{"compound": "Mg-Zr compound MgZr3", "space_group": "Pm-3m, No. 221", "method": "EAM (force field)", "unit cell volume (4 atoms) [Å³]": 90.07}
{"compound": "RbBe4As2P", "space_group": "C2/m, No. 12", "method": "PET-MAD-S 1.6 (machine-learned potential)", "unit cell volume (16 atoms) [Å³]": 274.2}
{"compound": "zirconium tungsten silicide ZrWSi", "space_group": "Fmmm, No. 69", "method": "r²SCAN", "cell volume V (24 atoms) [Å³]": 415.1}
{"compound": "bismuth gallium selenide BiGaSe3", "space_group": "P2_1/m, No. 11", "method": "GGA-PBEsol", "volume of the unit cell [Å³]": 299.9, "number of atoms in the cell": 10}
{"compound": "palladium selenide PdSe", "space_group": "P6_3/mmc, No. 194", "method": "GGA-PBE", "cell volume (4 atoms) [Å³]": 74.96}
{"compound": "Cu4TeSe3", "space_group": "Pmn21", "method": "r²SCAN", "unit-cell volume (16 atoms) [Å³]": 339.0}
{"compound": "cobalt aluminum silicide Co2Al2Si", "space_group": "C2/m, No. 12", "method": "PET-OMat-S (machine-learned potential)", "conventional cell volume (Z = 2) [Å³]": 129.8}
{"compound": "Zr-Nb-In compound Zr2Nb2In", "space_group": "P4/nmm, No. 129", "method": "r²SCAN", "cell volume (10 atoms) [Å³]": 208.0}
{"compound": "wurtzite InP", "method": "GGA-PBEsol", "unit-cell volume [Å³]": 101.3, "number of formula units Z": 2, "volume per atom [Å³]": 25.32}
{"compound": "gallium hafnium nitride GaHfN2", "space_group": "P3m1, No. 156", "method": "r2SCAN+rVV10", "cell volume V (4 atoms) [Å³]": 47.72}
{"compound": "LaNiRuAl2", "space_group": "P4/nmm", "method": "r²SCAN", "unit-cell volume (Z = 2) [Å³]": 183.5, "volume per atom [Å³]": 18.35}
{"compound": "Ba2ScTaO6", "space_group": "P4/mmm", "method": "GGA-PBEsol", "cell volume (Z = 1) [Å³]": 138.1}
{"compound": "Cd6S3Se2Te", "space_group": "P31m, No. 157", "method": "PET-OMat-S (machine-learned potential)", "unit cell volume [Å³]": 347.7, "number of formula units Z": 1, "volume per atom [Å³]": 28.97}
{"compound": "calcium bismuth oxide Ca4Bi2O", "space_group": "Pnma, No. 62", "method": "r²SCAN", "unit cell volume (28 atoms) [Å³]": 742.0}
{"compound": "In5N2P2Sb", "space_group": "R3m, No. 160", "method": "SevenNet-l3i5+D3(BJ) (machine-learned potential)", "volume of the conventional unit cell (hexagonal axes) [Å³]": 673.8, "number of formula units Z": 3}
{"compound": "GaScO3", "space_group": "R3c", "method": "WC", "volume of the conventional unit cell (hexagonal axes, Z = 6) [Å³]": 321.3}
{"compound": "CdSnPAs", "space_group": "Cc", "method": "GGA-PBEsol", "unit cell volume [Å³]": 423.2, "number of formula units Z": 4}
{"compound": "Zr4NiGe", "space_group": "I422", "method": "r²SCAN", "unit cell volume [Å³]": 231.2, "number of formula units Z": 2, "volume per atom [Å³]": 19.27}
{"compound": "ordered Ge0.5Sn0.5SSe", "space_group": "Cm, No. 8", "method": "LDA", "unit cell volume [Å³]": 259.0, "number of atoms in the cell": 12}
{"compound": "copper hafnium tantalum oxide Cu3Hf2Ta2O12", "space_group": "Pn-3, No. 201", "method": "r2SCAN+U", "unit cell volume [Å³]": 440.8, "number of formula units Z": 2, "volume per atom [Å³]": 11.60}
{"compound": "zinc gallium indium oxide Zn2GaIn3O8", "space_group": "R-3m, No. 166", "method": "GGA-PBEsol", "unit cell volume (hexagonal axes) [Å³]": 507.1, "number of formula units Z": 3}
{"compound": "ScIn2BN4", "space_group": "Pm, No. 6", "method": "GGA-PBE", "volume of the unit cell (8 atoms) [Å³]": 104.4}
{"compound": "titanium molybdenum germanide Ti2MoGe2", "space_group": "P4/mbm, No. 127", "method": "HSEsol", "unit cell volume (Z = 2) [Å³]": 150.2}
{"compound": "C3Si7", "space_group": "I-4m2, No. 119", "method": "PET-OMat-S (machine-learned potential)", "unit-cell volume (20 atoms) [Å³]": 296.0}